DFT results

Formula & Space group & System & Theory & Lowest q = 0 optical phonon frequency ν$_{opt}$ (minus sign if imaginary) [cm-1] \\
\hline
CuSn2GaO4 & C2/m & +1% uniaxial strain along [001] & HSE & 78.13 \\
orthorhombic Sc$_{2}$NiAs & Amm2 & (001) biaxial strain, ε = -2% & GGA-PBEsol & 137.2 \\
tetragonal LaCoCd$_{5}$ & P4/mmm & - & GGA-PBEsol & 23.21 \\
tetragonal AIS & - & [100]–[001] shear strain: +3% & HSE & 39.03 \\